Simulation summary

[RPBE] CsHg2 (Imma), (101) surface (remark: relaxed again into space group P6/mmm, with a volume 47% larger than its try's): ΔE_H (RPBE) = 0.43 eV